Computed values

At the DFT-r2SCAN level, orthorhombic V₆Mo₅Rh (Immm) shows a width of the photon-energy range with hyperbolic dispersion of 0.00 eV and an average interband contribution to Im(ε) in the 800–2500 nm range of 59. At the DFT-r2SCAN level, hexagonal Cu₆GaSn (P6̄m2) shows a width of the photon-energy range with hyperbolic dispersion of 0.00 eV and an average interband contribution to Im(ε) in the 800–2500 nm range of 17. At the DFT-r2SCAN level, tetragonal Zr₅Co₂Ir (I4/mcm) shows a width of the photon-energy range with hyperbolic dispersion of 0.00 eV and an average interband contribution to Im(ε) in the 800–2500 nm range of 52. At the DFT-r2SCAN level, monoclinic La₂AgC₂ (C2/c) shows a width of the photon-energy range with hyperbolic dispersion of 0.00 eV and an average interband contribution to Im(ε) in the 800–2500 nm range of 21. At the DFT-r2SCAN level, monoclinic Ba₂Ir₂Al₃ (C2/m) shows a width of the photon-energy range with hyperbolic dispersion of 0.00 eV and an average interband contribution to Im(ε) in the 800–2500 nm range of 35. At the DFT-r2SCAN level, ScRuPdAl (P4mm) shows a width of the photon-energy range with hyperbolic dispersion of 0.00 eV and an average interband contribution to Im(ε) in the 800–2500 nm range of 37. At the DFT-r2SCAN level, orthorhombic ordered CuGa₀.₅Al₀.₅ (Pmmn) shows a width of the photon-energy range with hyperbolic dispersion of 0.00 eV and an average interband contribution to Im(ε) in the 800–2500 nm range of 48. According to DFT-r2SCAN, tetragonal ScPt₄In₃ (I4/mmm) has a width of the photon-energy range with hyperbolic dispersion of 0.00 eV and an average interband contribution to Im(ε) in the 800–2500 nm range of 52. According to DFT-r2SCAN, Cu8As (I4/mmm) has a width of the photon-energy range with hyperbolic dispersion of 0.00 eV and an average interband contribution to Im(ε) in the 800–2500 nm range of 52. At the DFT-r2SCAN level, tetragonal ordered CaMg₀.₅Zn₃.₅ (P4̄m2) shows a width of the photon-energy range with hyperbolic dispersion of 0.00 eV and an average interband contribution to Im(ε) in the 800–2500 nm range of 26. At the DFT-r2SCAN level, trigonal La₂Ag₆In (P3̄m1) shows a width of the photon-energy range with hyperbolic dispersion of 0.00 eV and an average interband contribution to Im(ε) in the 800–2500 nm range of 41. According to r2SCAN+rVV10, In3Sb2 (P-3m1) has a width of the photon-energy range with hyperbolic dispersion of 0.00 eV and an average interband contribution to Im(ε) in the 800–2500 nm range of 35. At the DFT-r2SCAN level, Pd3SnTe (Pmc21) shows a width of the photon-energy range with hyperbolic dispersion of 0.00 eV and an average interband contribution to Im(ε) in the 800–2500 nm range of 41. According to DFT-r2SCAN, trigonal Mg₆Ag₁₀In (P3̄1m) has a width of the photon-energy range with hyperbolic dispersion of 0.00 eV and an average interband contribution to Im(ε) in the 800–2500 nm range of 36. According to DFT-r2SCAN, monoclinic Ho₂Mo₂C₃ (C2/m) has a width of the photon-energy range with hyperbolic dispersion of 0.00 eV and an average interband contribution to Im(ε) in the 800–2500 nm range of 33. According to DFT-r2SCAN, hexagonal Zr₆Ge₂Si (P6̄2m) has a width of the photon-energy range with hyperbolic dispersion of 0.00 eV and an average interband contribution to Im(ε) in the 800–2500 nm range of 29.